DFT results

Q: What does r²SCAN+rVV10 give for Sr3TlBi2 (space group #71)?
A: The Tl 6s orbital occupancy per atom is 1.8, the DOS-weighted average of E − E_F over occupied Tl 6s states is -6.13 eV, the Tl 6p orbital occupancy per atom is 2.1, the DOS-weighted average of E − E_F over occupied Tl 6p states is -1.53 eV, the Bi 6s orbital occupancy per atom is 1.8 and the DOS-weighted average of E − E_F over occupied Bi 6s states is -10.01 eV.

Q: What does r²SCAN+rVV10 give for CeSbOS2 (space group #11)?
A: The volume is 20.5 Å³ per atom.

Q: What does r²SCAN+rVV10 give for La8SiAs3Te4 (space group #166)?
A: The heat of formation is -1.78 eV/atom.

Q: What does r²SCAN + spin-orbit coupling give for NbFeRhGa (space group #216)?
A: The magnetocrystalline anisotropy constant is -0.49 MJ/m³ and the magnetic anisotropy ΔE is -0.17 meV per magnetic atom.

Q: What does r2SCAN meta-GGA give for BaMg9Pd3 (space group #12)?
A: The C46 is 1.7 GPa.

Q: What does HSE06 + spin-orbit coupling give for the junction between gallium nitride and In0.125Ga0.875N, strained to ZnO (10−10) (remark: this method failed a lab check: barrier for holes)?
A: The valence-band offset (GaN minus In0.125Ga0.875N) is -0.026 eV.

Q: What does HSE06+D3 give for SiH3Br (space group #36) (at 2 GPa)?
A: The frequency of the lowest Γ-point optical mode (negative values denote imaginary frequencies) is 49.66 cm⁻¹.

Q: What does r2SCAN meta-GGA give for Cs2CaMn2Te4 (space group C2/m) (remark: not the ground state)?
A: The avg. NN distance at the Mn site (4 neighbors) is 2.783 Å.

Task: estimate the GGA-PBEsol result for Tl3WO3F3 (space group #146).
Answer: heat of formation -1.90 eV/atom

Q: What does r2SCAN meta-GGA give for Nb4AlSb2 (space group I4/mcm)?
A: The nearest-neighbour spacing d(Al–Al) is 2.50 Å, the shortest Nb–Al distance is 2.69 Å and the shortest Nb–Sb distance is 2.86 Å.

Task: estimate the r²SCAN+rVV10 and r²SCAN result for Mo3Te2Se4 (space group #187).
Answer: ⟨ħω_LO⟩ 32 meV

Q: What does r²SCAN+U+rVV10 give for FeSb2F8 (space group #2)?
A: The energy above the hull (EAH) is 24 meV per atom, the density is 4.74 g/cc and the DFT+SOC formation energy is -2.469 eV/atom.

Task: estimate the HSE06 hybrid DFT result for C_O in CaP2O6 (space group #9) (site 4a at 0.11 0.1 0.54).
Answer: trap level E_t − E_v (1-/2-) 5.10 eV and trap depth E_c − E_t (1-/2-) 2.60 eV

Q: What does r2SCAN meta-GGA give for YPt5Al (space group #123)?
A: The R(450 nm) is 63 %, the R(550 nm) is 56 %, the R(633 nm) is 53 % and the R(650 nm) is 54 %.

Q: What does r2SCAN meta-GGA give for BaH2P2O6·2H2O (space group #20)?
A: The average QTAIM atomic volume of Ba is 24.8 Å^3, the average QTAIM atomic volume of H is 1.7 Å^3, the average QTAIM atomic volume of P is 5.5 Å^3 and the average QTAIM atomic volume of O is 17.1 Å^3.

Q: What does r2SCAN meta-GGA give for W2RuB2 (space group #71)?
A: The average QTAIM atomic volume of W is 13.2 Å^3, the average QTAIM atomic volume of Ru is 13.9 Å^3 and the average QTAIM atomic volume of B is 7.8 Å^3.